Task: estimate the G0W0@r²SCAN result for NbIn4 [Im-3m] (start: r²SCAN).
Answer: G0W0 electron lifetime at 2 eV 7.8 fs, electron inelastic mean free path λ at 2 eV in the G0W0 approximation 3.1 nm, G0W0 hole lifetime at 2 eV 2.4 fs, hole IMFP at 2 eV (G0W0) 1.6 nm and electron inelastic mean free path λ at 5 eV in the G0W0 approximation 1.4 nm